First-principles data

orthorhombic ZrMoO6 [#25], -3% biaxial strain in the (100) plane
functional: DFT-PBEsol
remark: doubtful
strain energy Es: 24.20 meV per atom

tetragonal CsZnAlSb2 [#119]
functional: DFT (r2SCAN)
magnetic moment per atom: 0.0 Bohr magnetons per atom

Mo [Im-3m], at 5 GPa
functional: DFT-PBEsol
a-axis length: 3.112 Å
volumetric mass density: 10.58 g/cc
average nearest-neighbor distance ⟨dNN⟩: 2.695 Å
minimum first-shell coordination distance d_min of Mo: 2.695 Å
first-shell Mo bond distance (max.): 2.695 Å
change in cell volume: -1.698 %
experimental value: Mo (Im-3m) at ambient pressure: a = 3.15 Å, density 10220 kg/m³ (>99% pure)

NbO [Pm-3m], at 6 GPa
functional: DFT-PBEsol
a-axis length: 4.158 Å
volumetric mass density: 7.546 g/cc
average nearest-neighbor distance ⟨dNN⟩: 2.079 Å
minimum first-shell coordination distance d_min of O: 2.079 Å
first-shell O bond distance (max.): 2.079 Å
change in cell volume: -2.152 %
experimental value: NbO (NaCl type, Pm-3m) at ambient pressure: a = 4.21 Å; NbO (Pm-3m) at ambient pressure: density 7.3 g/cm³ (X-ray)

monoclinic Ba2Pd2Sn [#15]
functional: DFT (r2SCAN)
formation energy per atom: -0.7 eV atom⁻¹

Li5Pd [P63/mmc]
functional: DFT-PBE
volumetric mass density: 2.28 g/cc
signed distance to the hull of all other phases (positive above): 56 meV per atom
cohesive energy: 2.11 eV atom⁻¹
electronic DOS g(EF): 0.33 per eV per atom

rhombohedral Sc6WO12 [#148]
functional: hybrid DFT (HSE06)
theoretical direct gap Eg^dir: 4.92 eV
volumetric mass density: 5.00 g/cc
signed distance to the hull of all other phases (positive above): 4 meV per atom

rhombohedral BaPbF6 [#166]
functional: hybrid DFT (HSE06)
theoretical direct gap Eg^dir: 5.32 eV

orthorhombic ordered Ge0.875Si0.125 [#25], -1.5% biaxial strain in the (100) plane
functional: DFT (LDA)
strain energy Es: 5.571 meV per atom
average in-plane normal stress (+ tensile, − compressive): -2.817 GPa

rhombohedral NaLiV2O6 [#146]
functional: QSGW with the vertex
quasiparticle band gap from QSGW including vertex corrections: 4.41 eV
minimum vertical gap Eg,dir at the vertex-corrected QSGW level: 4.68 eV

cubic CsCaI3 [#221]
functional: DFT (r2SCAN)
V/N: 47 Å³ per atom

rhombohedral CuNiF6 [#148]
functional: r2SCAN+U
theoretical direct gap Eg^dir: 1.65 eV

monoclinic MgFe3B8O16 [#3]
functional: r2SCAN+U
volumetric mass density: 3.94 g/cc
signed distance to the hull of all other phases (positive above): 30 meV per atom

monoclinic Li3ScCl6 [#5]
functional: hybrid DFT (HSE06)
theoretical band gap: 5.5 eV

cubic MgAg6Cl8 [#225]
functional: DFT-PBEsol
V/N: 21 Å³ per atom

hexagonal Tl3OBr [#194]
functional: an optimally tuned hybrid with spin-orbit coupling
theoretical band gap: 1.7 eV